Computed values

When amorphous Te$_{0.65}$As$_{0.3}$Ga$_{0.05}$ is calculated with r2SCAN+rVV10 (remark: a learned potential made the glass), the density ρ is 5.455 g/cc, the modulus of elasticity in tension is 19.158 GPa, the mean coordination number is 2.533, the average bond length is 2.681 Å and the formation energy E$_f$ is 0.065 eV per atom.
When amorphous Si$_{0.65}$Al$_{0.27}$Y$_{0.08}$O$_x$ is calculated with r²SCAN (remark: a learned potential made the glass), the energy of formation is -3.024 eV per atom.